Formula, Symmetry, Case, expt., Functional, Static dielectric constant
AlSc2In3N6, P3m1, -, -, GGA-PBEsol, 38.3
Ag2InScO4, P-3m1, -, -, GGA-PBEsol, 11.3
ZnBe3O4, I-42m, -, -, r²SCAN, 8.0
In2Se5, Cc, -, -, r²SCAN and r²SCAN+rVV10, 12.8
iron(III) niobate (FeNbO4), C2/m, -, -, "r²SCAN+U, with HSE06's ε∞", 19.1
Li5NbO5, C2/c, -, -, r²SCAN, 10.3
Cs2Mn(SO4)F3, P21/c, -, -, r²SCAN+U and HSE06, 6.3
ilmenite-type LiNbO3, R-3, -, "LiNbO3 (R3c): static permittivity = 28 (single crystal, 298 K, component along modulating field)", r²SCAN+D3(BJ)-ATM, 20.8
Ba2BiAsO6, Fm-3m, -, -, GGA-PBEsol, 42.6
Ca2MnTiO6, P21/c, -, -, r²SCAN+U and HSE06, 44.9
ordered Rb0.25K0.5Na0.25Br, P2/m, "+3% (001) biaxial strain, out-of-plane dimension fixed", -, r²SCAN, 10.2
InAl2P2As, I-4m2, -, -, GGA-PBEsol, 11.9
Mg2AlTaN4, Pc, -, -, r²SCAN, 9.1
Al2CN2O2, P63/mmc, -, -, r²SCAN, 9.2
RhV3O9, C2/c, -, -, r²SCAN, 10.1
ordered Mg0.5Zn0.5Se, Pmc21, -, -, r²SCAN and r²SCAN+rVV10, 7.9